Computed values

CsRbTe (space group F-43m) by DFT-r2SCAN (remark: doubtful) => hole mass (harmonic mean over directions) 2.245 m_e